Simulation summary

Q: What does DFT-r2SCAN give for Zr3Ni8Al (R3m, rhombohedral)?
A: The plasma frequency is 2.65 eV, the Fermi-surface rms average of v_F is 2.26 ×10⁵ m/s, the ρλ is 16.9 ×10⁻¹⁶ Ω m², the minimum plasma frequency is 2.61 eV, the Drude plasma energy (maximum over directions) is 2.73 eV and the best-axis ρλ is 16.0 ×10⁻¹⁶ Ω m².

Q: What does DFT-r2SCAN give for Zr4Pd7Ga6 (Im-3m, cubic)?
A: The plasma frequency is 2.50 eV, the Fermi-surface rms average of v_F is 2.85 ×10⁵ m/s and the ρλ is 23.4 ×10⁻¹⁶ Ω m².

Task: estimate the DFT-r2SCAN result for Ca2La2Pd3 (R-3m, rhombohedral).
Answer: plasma frequency 3.38 eV, Fermi-surface rms average of v_F 4.01 ×10⁵ m/s, ρλ 18.3 ×10⁻¹⁶ Ω m², minimum plasma frequency 3.01 eV, Drude plasma energy (maximum over directions) 3.55 eV and best-axis ρλ 17.5 ×10⁻¹⁶ Ω m²

Task: estimate the DFT-r2SCAN result for MgFeAl9 (P6_3/mmc, hexagonal).
Answer: plasma frequency 3.99 eV, Fermi-surface rms average of v_F 4.82 ×10⁵ m/s, ρλ 16.1 ×10⁻¹⁶ Ω m², minimum plasma frequency 2.76 eV, Drude plasma energy (maximum over directions) 4.48 eV and best-axis ρλ 13.0 ×10⁻¹⁶ Ω m²

Q: What does DFT-r2SCAN give for Sc3AsS (Pnma, orthorhombic)?
A: The plasma frequency is 1.69 eV, the Fermi-surface rms average of v_F is 1.90 ×10⁵ m/s, the ρλ is 34.5 ×10⁻¹⁶ Ω m², the minimum plasma frequency is 1.19 eV, the Drude plasma energy (maximum over directions) is 1.94 eV and the best-axis ρλ is 27.2 ×10⁻¹⁶ Ω m².

Q: What does DFT-r2SCAN give for Sr3Au4Zn2 (C2/m, monoclinic)?
A: The plasma frequency is 4.20 eV, the Fermi-surface rms average of v_F is 5.99 ×10⁵ m/s, the ρλ is 18.1 ×10⁻¹⁶ Ω m², the minimum plasma frequency is 3.29 eV, the Drude plasma energy (maximum over directions) is 5.02 eV and the best-axis ρλ is 13.4 ×10⁻¹⁶ Ω m².

Task: estimate the DFT-r2SCAN result for Ba2Pt4ZnGe3 (P-4m2, tetragonal).
Answer: plasma frequency 4.18 eV, Fermi-surface rms average of v_F 4.92 ×10⁵ m/s, ρλ 15.4 ×10⁻¹⁶ Ω m², minimum plasma frequency 3.21 eV, Drude plasma energy (maximum over directions) 4.59 eV and best-axis ρλ 12.8 ×10⁻¹⁶ Ω m²

Task: estimate the r2SCAN+rVV10 result for Pr5Bi3 (P6_3/mcm, hexagonal).
Answer: plasma frequency 2.69 eV, Fermi-surface rms average of v_F 3.29 ×10⁵ m/s, ρλ 24.7 ×10⁻¹⁶ Ω m², minimum plasma frequency 2.01 eV, Drude plasma energy (maximum over directions) 3.70 eV and best-axis ρλ 13.9 ×10⁻¹⁶ Ω m²

Q: What does DFT-r2SCAN give for RhIrAl2 (P4/mmm)?
A: The plasma frequency is 4.54 eV, the Fermi-surface rms average of v_F is 6.29 ×10⁵ m/s, the ρλ is 19.8 ×10⁻¹⁶ Ω m², the minimum plasma frequency is 4.48 eV, the Drude plasma energy (maximum over directions) is 4.57 eV and the best-axis ρλ is 19.5 ×10⁻¹⁶ Ω m².

Q: What does r2SCAN+rVV10 give for Ba8Bi5Sb (I-4, tetragonal)?
A: The plasma frequency is 1.55 eV, the Fermi-surface rms average of v_F is 1.85 ×10⁵ m/s and the ρλ is 44.7 ×10⁻¹⁶ Ω m².

Task: estimate the DFT-r2SCAN result for Na3Mn2ScSe6 (C2/m, monoclinic).
Answer: plasma frequency 1.43 eV, Fermi-surface rms average of v_F 2.16 ×10⁵ m/s, ρλ 55.6 ×10⁻¹⁶ Ω m², minimum plasma frequency 0.94 eV, Drude plasma energy (maximum over directions) 1.68 eV and best-axis ρλ 41.6 ×10⁻¹⁶ Ω m²

Q: What does DFT-r2SCAN give for CaZnSi2 (Cmcm, orthorhombic)?
A: The plasma frequency is 4.64 eV, the Fermi-surface rms average of v_F is 8.33 ×10⁵ m/s, the ρλ is 21.1 ×10⁻¹⁶ Ω m², the minimum plasma frequency is 1.92 eV, the Drude plasma energy (maximum over directions) is 5.64 eV and the best-axis ρλ is 15.2 ×10⁻¹⁶ Ω m².

Q: What does DFT-r2SCAN give for NiPd3Cu2 (Cmmm, orthorhombic)?
A: The plasma frequency is 4.96 eV, the Fermi-surface rms average of v_F is 5.29 ×10⁵ m/s, the ρλ is 14.5 ×10⁻¹⁶ Ω m², the minimum plasma frequency is 4.79 eV, the Drude plasma energy (maximum over directions) is 5.16 eV and the best-axis ρλ is 11.9 ×10⁻¹⁶ Ω m².

Task: estimate the DFT-r2SCAN result for HfNiAs (Pnma, orthorhombic).
Answer: plasma frequency 2.87 eV, Fermi-surface rms average of v_F 3.31 ×10⁵ m/s, ρλ 20.5 ×10⁻¹⁶ Ω m², minimum plasma frequency 2.50 eV, Drude plasma energy (maximum over directions) 3.41 eV and best-axis ρλ 14.5 ×10⁻¹⁶ Ω m²

Q: What does DFT-r2SCAN give for CeGa (Cmcm, orthorhombic)?
A: The plasma frequency is 2.44 eV, the Fermi-surface rms average of v_F is 2.44 ×10⁵ m/s, the ρλ is 22.7 ×10⁻¹⁶ Ω m², the minimum plasma frequency is 2.05 eV, the Drude plasma energy (maximum over directions) is 3.02 eV and the best-axis ρλ is 14.6 ×10⁻¹⁶ Ω m².

Task: estimate the DFT-r2SCAN result for ScIrZnGa (F-43m, cubic).
Answer: plasma frequency 5.22 eV, Fermi-surface rms average of v_F 7.30 ×10⁵ m/s and ρλ 13.5 ×10⁻¹⁶ Ω m²

Q: What does DFT-r2SCAN give for LaSc2Ir9 (R-3m)?
A: The plasma frequency is 3.21 eV, the Fermi-surface rms average of v_F is 2.48 ×10⁵ m/s, the ρλ is 12.8 ×10⁻¹⁶ Ω m², the minimum plasma frequency is 3.12 eV, the Drude plasma energy (maximum over directions) is 3.38 eV and the best-axis ρλ is 12.1 ×10⁻¹⁶ Ω m².

Task: estimate the DFT-r2SCAN result for Ti3Ru4Zn (P4/mmm, tetragonal).
Answer: plasma frequency 4.69 eV, Fermi-surface rms average of v_F 5.03 ×10⁵ m/s, ρλ 12.2 ×10⁻¹⁶ Ω m², minimum plasma frequency 4.52 eV, Drude plasma energy (maximum over directions) 4.78 eV and best-axis ρλ 12.2 ×10⁻¹⁶ Ω m²

Task: estimate the DFT-r2SCAN result for Yb2MgReO6 (P2_1/c, monoclinic).
Answer: plasma frequency 0.64 eV, Fermi-surface rms average of v_F 0.56 ×10⁵ m/s, ρλ 75.6 ×10⁻¹⁶ Ω m², minimum plasma frequency 0.37 eV, Drude plasma energy (maximum over directions) 0.84 eV and best-axis ρλ 45.3 ×10⁻¹⁶ Ω m²

Task: estimate the DFT-r2SCAN result for Hf6GaAs2 (P-62m, hexagonal).
Answer: plasma frequency 2.37 eV, Fermi-surface rms average of v_F 4.36 ×10⁵ m/s, ρλ 39.1 ×10⁻¹⁶ Ω m², minimum plasma frequency 1.53 eV, Drude plasma energy (maximum over directions) 3.49 eV and best-axis ρλ 18.7 ×10⁻¹⁶ Ω m²

Q: What does DFT-r2SCAN give for Ca3Al2 (C2/c, monoclinic)?
A: The plasma frequency is 2.74 eV, the Fermi-surface rms average of v_F is 3.85 ×10⁵ m/s, the ρλ is 27.3 ×10⁻¹⁶ Ω m², the minimum plasma frequency is 2.50 eV, the Drude plasma energy (maximum over directions) is 3.06 eV and the best-axis ρλ is 24.6 ×10⁻¹⁶ Ω m².

Task: estimate the DFT-r2SCAN result for BaMg2Ir (Cmcm, orthorhombic).
Answer: plasma frequency 3.68 eV, Fermi-surface rms average of v_F 4.93 ×10⁵ m/s, ρλ 19.3 ×10⁻¹⁶ Ω m², minimum plasma frequency 3.21 eV, Drude plasma energy (maximum over directions) 4.18 eV and best-axis ρλ 16.8 ×10⁻¹⁶ Ω m²

Q: What does DFT-r2SCAN give for Ca2Pt2In3 (C2/m, monoclinic)?
A: The plasma frequency is 4.32 eV, the Fermi-surface rms average of v_F is 6.94 ×10⁵ m/s, the ρλ is 19.7 ×10⁻¹⁶ Ω m², the minimum plasma frequency is 3.50 eV, the Drude plasma energy (maximum over directions) is 4.95 eV and the best-axis ρλ is 16.8 ×10⁻¹⁶ Ω m².

Task: estimate the DFT-r2SCAN result for Sr2NiZnGa2 (Ibam, orthorhombic).
Answer: plasma frequency 3.08 eV, Fermi-surface rms average of v_F 3.63 ×10⁵ m/s, ρλ 20.6 ×10⁻¹⁶ Ω m², minimum plasma frequency 2.13 eV, Drude plasma energy (maximum over directions) 3.51 eV and best-axis ρλ 16.0 ×10⁻¹⁶ Ω m²

Q: What does DFT-r2SCAN give for SrPdGa4 (Pmma, orthorhombic)?
A: The plasma frequency is 4.60 eV, the Fermi-surface rms average of v_F is 7.80 ×10⁵ m/s, the ρλ is 19.0 ×10⁻¹⁶ Ω m², the minimum plasma frequency is 4.24 eV, the Drude plasma energy (maximum over directions) is 4.83 eV and the best-axis ρλ is 17.8 ×10⁻¹⁶ Ω m².

Task: estimate the DFT-r2SCAN result for inverse perovskite Ca3SnN.
Answer: plasma frequency 3.05 eV, Fermi-surface rms average of v_F 3.72 ×10⁵ m/s, ρλ 21.3 ×10⁻¹⁶ Ω m² and transport spin polarization P_t -26 %

Q: What does DFT-r2SCAN give for Sc5Al2As (I4/mcm, tetragonal)?
A: The plasma frequency is 1.79 eV, the Fermi-surface rms average of v_F is 2.04 ×10⁵ m/s, the ρλ is 33.7 ×10⁻¹⁶ Ω m², the minimum plasma frequency is 1.78 eV, the Drude plasma energy (maximum over directions) is 1.83 eV and the best-axis ρλ is 33.3 ×10⁻¹⁶ Ω m².

Task: estimate the DFT-r2SCAN result for TaCoRhGa (F-43m).
Answer: plasma frequency 1.44 eV, Fermi-surface rms average of v_F 2.75 ×10⁵ m/s, ρλ 65.9 ×10⁻¹⁶ Ω m² and transport spin polarization P_t 100 %

Task: estimate the r2SCAN+U result for Sr3CoFe2O9 (C2/m, monoclinic).
Answer: plasma frequency 1.91 eV, Fermi-surface rms average of v_F 4.50 ×10⁵ m/s, ρλ 65.6 ×10⁻¹⁶ Ω m², minimum plasma frequency 1.77 eV, Drude plasma energy (maximum over directions) 2.02 eV and best-axis ρλ 57.2 ×10⁻¹⁶ Ω m²

Q: What does DFT-r2SCAN give for Y3ZnGa12 (P4/mmm)?
A: The plasma frequency is 5.40 eV, the Fermi-surface rms average of v_F is 8.07 ×10⁵ m/s, the ρλ is 14.9 ×10⁻¹⁶ Ω m², the minimum plasma frequency is 3.88 eV, the Drude plasma energy (maximum over directions) is 6.01 eV and the best-axis ρλ is 12.5 ×10⁻¹⁶ Ω m².

Task: estimate the DFT-r2SCAN result for Ba2MgTaO6 (Fm-3m, cubic).
Answer: plasma frequency 1.79 eV, Fermi-surface rms average of v_F 1.87 ×10⁵ m/s, ρλ 29.7 ×10⁻¹⁶ Ω m² and transport spin polarization P_t -100 %

Q: What does DFT-r2SCAN give for VCrGe (Pnma, orthorhombic)?
A: The plasma frequency is 2.71 eV, the Fermi-surface rms average of v_F is 3.31 ×10⁵ m/s, the ρλ is 23.5 ×10⁻¹⁶ Ω m², the minimum plasma frequency is 1.92 eV, the Drude plasma energy (maximum over directions) is 3.09 eV and the best-axis ρλ is 18.3 ×10⁻¹⁶ Ω m².